Computed values

With r2SCAN, we obtain for marcasite-type RuAs2 (Pnnm) a conventional cell volume (Z = 2) of 101.2 Å³.
With BEEF-vdW, we obtain for α-Cs3Sb2Cl9 (P321) a conventional cell volume (14 atoms) of 512.4 Å³.
Calculations on TaScB4 (Pmmm) with PBE yield a conventional cell volume (Z = 1) of 56.52 Å³.
With LDA, we obtain for SiS2 (P3221) a conventional cell volume (Z = 3) of 182.2 Å³.
With r2SCAN, we obtain for Ti4Ni3 (P6/mmm) a conventional cell volume (7 atoms) of 94.95 Å³.
With rev-vdW-DF2, we obtain for WTeSe (Pm) a conventional cell volume of 276.9 Å³ and a number of atoms in the cell of 12.
Calculations on BiSbSeTe2 (R3m) with SevenNet-l3i5+D3(BJ) (machine-learned potential) yield a conventional cell volume (hexagonal axes, 15 atoms) of 459.5 Å³ and a volume per atom of 30.63 Å³.
With SCAN, we obtain for In2NiPd (Fm-3m) a conventional cell volume (Z = 4) of 258.7 Å³.
With HSE06+D3(BJ), we obtain for AlInO3 (Cmc21) a conventional cell volume (20 atoms) of 237.2 Å³.
With PET-MAD-S 1.6 (machine-learned potential), we obtain for CaWO4 (I41/amd) a conventional cell volume of 361.9 Å³, a number of atoms in the cell of 24 and a volume per atom of 15.08 Å³.
With PET-MAD-S 1.6+D3(BJ) (machine-learned potential), we obtain for Bi3SbP4S4 (P1) a conventional cell volume of 321.9 Å³, a number of formula units Z of 1 and a volume per atom of 26.82 Å³.
With EAM (force field), we obtain for PdCo (P-3m1) a conventional cell volume (6 atoms) of 79.03 Å³ and a volume per atom of 13.17 Å³.
With PBEsol, we obtain for Pt2STe (P21/m) a conventional cell volume of 162.3 Å³ and a number of formula units Z of 2.
With PBEsol, we obtain for cubic NaTaO3 (Pm-3m) a conventional cell volume (5 atoms) of 61.41 Å³.
Calculations on AlSc2N3 (Immm) with PET-OMAD-S (machine-learned potential) yield a conventional cell volume of 123.2 Å³ and a number of atoms in the cell of 12.
Calculations on HgAgNaTe2 (P-4m2) with PBEsol yield a conventional cell volume of 147.7 Å³ and a number of formula units Z of 1.